Simulation summary

DFT (r2SCAN) predicts that tetragonal LiCm<sub>5</sub>S<sub>8</sub> (space group I-4) has a bandgap calculated with spin–orbit coupling (SOC) of 1.72 eV. DFT (r2SCAN) gives tetragonal Co<sub>4</sub>Ir<sub>5</sub> (space group I4/mmm) a bandgap calculated with spin–orbit coupling (SOC) of 0.00 eV. DFT (r2SCAN) predicts that GdMgAu (space group P-62m) has a bandgap calculated with spin–orbit coupling (SOC) of 0.00 eV. hybrid DFT (HSE06) gives monoclinic ZrSn<sub>7</sub>O<sub>16</sub> (space group P2/m) a bandgap calculated with spin–orbit coupling (SOC) of 3.13 eV, a density ρ of 6.73 g/cc and a decomposition energy ΔE<sub>d</sub> (compound minus competing phases) of 9 meV atom⁻¹. hybrid DFT (HSE06) gives monoclinic InTeSe<sub>3</sub> (space group P2<sub>1</sub>/m) a bandgap calculated with spin–orbit coupling (SOC) of 0.00 eV. DFT (r2SCAN) predicts that tetragonal MoPt<sub>6</sub>Ag (space group P4/mmm) has a bandgap calculated with spin–orbit coupling (SOC) of 0.00 eV. hybrid DFT (HSE06) predicts that a random solid solution of Cu<sub>2.25</sub>Ag<sub>0.75</sub>PSe<sub>4</sub> (space group Pmn2<sub>1</sub>) has a bandgap calculated with spin–orbit coupling (SOC) of 1.08 eV. hybrid DFT (HSE06) predicts that a random solid solution of Cu<sub>2</sub>ZnSn<sub>0.625</sub>Ge<sub>0.375</sub>S<sub>4</sub> (space group I-4) has a bandgap calculated with spin–orbit coupling (SOC) of 1.48 eV and a calculated bowing constant of the band gap of 0.19 eV. DFT (r2SCAN) predicts that orthorhombic CaYbZn<sub>4</sub> (space group Imm2) has a bandgap calculated with spin–orbit coupling (SOC) of 0.00 eV. DFT (r2SCAN) gives tetragonal Mg<sub>2</sub>Ir<sub>3</sub>PtGe<sub>4</sub> (space group P-4m2) a bandgap calculated with spin–orbit coupling (SOC) of 0.00 eV. DFT (r2SCAN) predicts that tetragonal RhPt<sub>5</sub> (space group P4/mmm) has a bandgap calculated with spin–orbit coupling (SOC) of 0.00 eV. hybrid DFT (HSE06) predicts that hexagonal RbAuTe (space group P6<sub>3</sub>/mmc) has a bandgap calculated with spin–orbit coupling (SOC) of 0.00 eV. hybrid DFT (HSE06) gives monoclinic AgTiTe<sub>3</sub> (space group P2<sub>1</sub>/m) a bandgap calculated with spin–orbit coupling (SOC) of 0.00 eV. DFT (r2SCAN) predicts that Pd2AuZn6 (space group P-62m) has a bandgap calculated with spin–orbit coupling (SOC) of 0.00 eV. DFT (r2SCAN) predicts that tetragonal Ti<sub>8</sub>Sb (space group I4/mmm) has a bandgap calculated with spin–orbit coupling (SOC) of 0.00 eV. r²SCAN+rVV10 predicts that tetragonal RbPu<sub>2</sub>Br<sub>5</sub> (space group I4/mcm) has a bandgap calculated with spin–orbit coupling (SOC) of 0.00 eV. hybrid DFT (HSE06) gives a random alloy of B0.969Ga0.031P (space group F-43m) a bandgap calculated with spin–orbit coupling (SOC) of 1.91 eV and a calculated bowing constant of the band gap of 1.63 eV. r²SCANh gives orthorhombic ordered Sn<sub>0.9375</sub>Ge<sub>0.0625</sub>O<sub>2</sub> (space group Fmmm) a bandgap calculated with spin–orbit coupling (SOC) of 2.79 eV, a density ρ of 6.95 g/cc and a decomposition energy ΔE<sub>d</sub> (compound minus competing phases) of 10 meV atom⁻¹. DFT (r2SCAN) gives monoclinic Ti<sub>2</sub>Pt<sub>3</sub>Zn (space group C2/m) a bandgap calculated with spin–orbit coupling (SOC) of 0.00 eV. hybrid DFT (HSE06) predicts that a random alloy of MgGe0.5Si0.5As2 (space group I-42d) has a bandgap calculated with spin–orbit coupling (SOC) of 1.80 eV. hybrid DFT (HSE06) predicts that La3Te5 (space group P63/mcm) has a bandgap calculated with spin–orbit coupling (SOC) of 0.00 eV. DFT (r2SCAN) gives tetragonal Ta<sub>2</sub>VRu (space group P4/mmm) a bandgap calculated with spin–orbit coupling (SOC) of 0.00 eV. hybrid DFT (HSE06) gives HgPtO2 (space group R-3m) a bandgap calculated with spin–orbit coupling (SOC) of 0.00 eV. DFT (r2SCAN) predicts that hexagonal InTa<sub>3</sub>S<sub>6</sub> (space group P6<sub>3</sub>/mcm) has a bandgap calculated with spin–orbit coupling (SOC) of 0.00 eV. r²SCAN+rVV10 gives tetragonal BiIn<sub>3</sub>Te<sub>2</sub> (space group I4/mmm) a bandgap calculated with spin–orbit coupling (SOC) of 0.00 eV. DFT (r2SCAN) gives monoclinic Ca<sub>2</sub>Au<sub>3</sub>Zn<sub>2</sub> (space group C2/m) a bandgap calculated with spin–orbit coupling (SOC) of 0.00 eV. DFT (r2SCAN) predicts that tetragonal Pu<sub>2</sub>RuPb (space group P4/mmm) has a bandgap calculated with spin–orbit coupling (SOC) of 0.00 eV. hybrid DFT (HSE06) predicts that orthorhombic Sr<sub>2</sub>GaBiSb (space group Pmmn) has a bandgap calculated with spin–orbit coupling (SOC) of 0.00 eV. DFT (r2SCAN) gives skutterudite BaFe<sub>4</sub>Sb<sub>12</sub> a bandgap calculated with spin–orbit coupling (SOC) of 0.00 eV. Experimentally, it has a band gap of 0 eV (filled skutterudite, a metal, no gap). DFT (r2SCAN) predicts that tetragonal Au<sub>2</sub>Zn<sub>2</sub>Sb (space group I4/mmm) has a bandgap calculated with spin–orbit coupling (SOC) of 0.00 eV. DFT (r2SCAN) gives Ni2PtIn (space group I4/mmm) a bandgap calculated with spin–orbit coupling (SOC) of 0.00 eV. DFT (r2SCAN) gives orthorhombic Ag<sub>4</sub>AuIn (space group Cmmm) a bandgap calculated with spin–orbit coupling (SOC) of 0.00 eV.